crystal & symmetry & theory & result \\
\hline
CdHg4SSe4 & Imm2, orthorhombic & DFT (PBEsol) & unit cell volume 566.7 Å³; number of formula units Z 2 \\
PdNi6Al & P4/mmm & EAM (force field) & volume of the unit cell 96.37 Å³; number of formula units Z 1 \\